DFT results

| Compound | Symmetry | Case | Functional | net magnetic moment μ [Bohr magnetons per atom] |
|---|---|---|---|---|
| HgLiTe₂Tl | I4̄m2 | - | r2SCAN | 0.00 |
| CrCuF₆K | P1̄ | - | r2SCAN | 0.22 |
| karrooite (MgTi2O5) | Cmcm | - | r2SCAN | 0.00 |
| F₉Hg₄ | P4̄2m | - | r2SCAN | 0.08 |
| Cu2WS4 | P-42m | - | r²SCAN+rVV10 | 0.00 |
| I₃KNa₂O₉ | P3c1 | - | r2SCAN | 0.00 |
| emplectite (BiCuS₂) | - | - | r²SCAN+D3 | 0.00 |
| CaPdGa3 | Cmcm | - | r2SCAN | 0.00 |
| CoN₂Ta | P6₃/mmc | - | r2SCAN | 0.51 |
| Ga₂In₂O₇Zn | P6₃/mmc | - | r2SCAN | 0.00 |
| Cl₁₀NiSc₆ | P1̄ | - | r²SCAN+rVV10 | 0.00 |
| Sc3PbC | Pm-3m | - | r2SCAN | 0.00 |
| CuNaSe | P4/nmm | - | r²SCAN+rVV10 | 0.00 |
| HgO₂Sr | P2/c | - | r2SCAN | 0.00 |
| F₆HeHg₂Sb | P1̄ | - | r²SCAN+rVV10 | 0.00 |
| NiSbSc | F4̄3m | with the lattice vectors of LuNiSb | HSE06 | 0.00 |